## HgCd4STe4 [R3m]
Stillinger-Weber (force field) results
volume of the unit cell (hexagonal axes): 958.2 Å³
number of atoms in the cell: 30

## monoclinic Cu2ZnGeTe3S [Cm]
DFT (PBEsol) results
unit cell volume (Z = 2): 388.0 Å³

## cubic Mg6In2N [Fm-3m]
SG4 results
cell volume (36 atoms): 684.5 Å³
volume per atom: 19.01 Å³

## triclinic NiAsO3 [P1]
r²SCAN+U+rVV10 results
cell volume (Z = 2): 118.4 Å³

## orthorhombic La2YS3 [Immm]
DFT (PBE) results
cell volume V (Z = 2): 287.3 Å³
volume per atom: 23.94 Å³

## eta-TiNi3 [P6_3/mmc]
r²SCAN-L results
cell volume: 185.3 Å³
number of formula units Z: 4
volume per atom: 11.58 Å³

## cubic MoCo2 [Fd-3m]
DFT (PBEsol) results
cell volume: 278.2 Å³
number of formula units Z: 8

## hexagonal SrAuAs [P6_3/mmc]
DFT (PBEsol) results
volume of the unit cell: 144.7 Å³
number of atoms in the cell: 6

## triclinic CuWSe4 [P-1]
r2SCAN meta-GGA results
volume of the conventional unit cell: 260.3 Å³
number of atoms in the cell: 12

## tetragonal Zr4Co3Ga [P4/mmm]
SOGGA11 results
unit cell volume (Z = 1): 138.2 Å³

## tetragonal PtCoNiCuRu4 [I4mm]
r2SCAN meta-GGA results
remark: doubtful
cell volume V (Z = 4): 413.8 Å³

## Si4Sb3Br3 [P21/m]
rev-vdW-DF2 results
volume of the conventional unit cell: 591.0 Å³
number of atoms in the cell: 20

## orthorhombic Si4CSn3 [Pmm2]
DFT (PBEsol) results
unit cell volume (Z = 1): 172.4 Å³

## rhombohedral Zr6RhIn [R-3]
r2SCAN meta-GGA results
cell volume (hexagonal axes, Z = 3): 514.8 Å³
volume per atom: 21.45 Å³

## monoclinic BiSbSTe2 [Pm]
MACE-MPA-0 (machine-learned potential) results
unit cell volume: 333.1 Å³
number of atoms in the cell: 10

## wurtzite cadmium selenide
BLYP results
unit cell volume (Z = 2): 124.9 Å³
volume per atom: 31.22 Å³